With HSE, we obtain for sulfur incorporated on the oxygen site in SiO2 glass (mean over sites) (remark: this method failed its lab check; a learned potential made the glass; HSE06 spreads holes too much in silica; often metastable) an acceptor ionization energy (0/−1) of 7.43 eV and a (0/−1) defect level below the bottom of the conduction band of 0.06 eV.
With r2SCAN+U, we obtain for CaLaFeWO6 (P1, triclinic) an average QTAIM charge of Ca of 1.61 e, an average QTAIM charge of La of 2.15 e, an average QTAIM charge of Fe of 1.48 e, an average QTAIM charge of W of 2.81 e and an average QTAIM charge of O of -1.34 e.